{"formula": "orthorhombic antiperovskite Ca3SiO", "sg": "#62", "xc": "r2SCAN+rVV10", "cell volume (20 atoms) [Å³]": 411.2}
{"formula": "La2CuTiO6", "sg": "#225", "xc": "PBEsol", "cell volume [Å³]": 471.0, "number of formula units Z": 4}